orthorhombic rubidium copper trichloride (Pbcn)
functional: r2SCAN+rVV10
distance to the next valence band of its spin: 0.00 eV

monoclinic Zn2MnTe3 (Cc)
functional: r2SCAN+rVV10
distance to the next valence band of its spin: 0.00 eV

Rb2PmPuO6 (Fm-3m)
functional: r²SCAN
distance to the next valence band of its spin: 0.00 eV

CsRbFe2Cl8 (C2/m)
functional: r2SCAN+U+rVV10
distance to the next valence band of its spin: 0.03 eV

Bi2NiO6 (Pnnm)
functional: r2SCAN+U
distance to the next valence band of its spin: 0.00 eV

orthorhombic cobalt orthosilicate (Pnma)
functional: r2SCAN+U
distance to the next valence band of its spin: 0.03 eV

trigonal K3UGe2O8 (P-3m1)
functional: r2SCAN+U
distance to the next valence band of its spin: 0.00 eV

monoclinic K2NpSnSe4 (P2/m)
functional: r2SCAN+rVV10
distance to the next valence band of its spin: 0.50 eV

trigonal RbCdPuBr6 (P-31c)
functional: r2SCAN+rVV10
distance to the next valence band of its spin: 0.00 eV
distance to the valence top of the other spin: 1.73 eV

ZnNiGeO4 (P4122)
functional: r2SCAN+U
distance to the next valence band of its spin: 0.00 eV

monoclinic KAcCuO3 (C2/m)
functional: r²SCAN
distance to the next valence band of its spin: 0.00 eV

monoclinic GdMo5O8 (P2_1/c)
functional: r2SCAN+U
distance to the next valence band of its spin: 0.13 eV

orthorhombic Rb2CuNiO4 (Fdd2)
functional: r2SCAN+U
distance to the next valence band of its spin: 0.00 eV

tetragonal K2CeReO6 (P4mm)
functional: r2SCAN+U
distance to the next valence band of its spin: 2.16 eV

orthorhombic BaCu2Ge2O7 (Pnma)
functional: r²SCAN
distance to the next valence band of its spin: 0.00 eV

rhombohedral Fr2RbAmF6 (R-3m)
functional: r²SCAN
distance to the next valence band of its spin: 0.00 eV